Computed values

The (11-20) surface of BaRh2Zn (R3m) (4.4 Å film) was studied in HISS+SOC (remark: doubtful: it includes the strain energy of another functional's geometry), where its surface energy equals 1.07 J/m2.

HfNiGe (Pnma) was studied in r²SCAN, where its shear modulus equals 95 GPa and its Young's modulus equals 240 GPa.

NaDy(SO₄)₂·H₂O (P3₁21) was studied in r²SCAN, where its distance to the next valence band equals 0.00 eV.

Within r²SCAN+U, γ-WFe₂O₆ is found to have a magnetic moment of 0.00 μB/atom.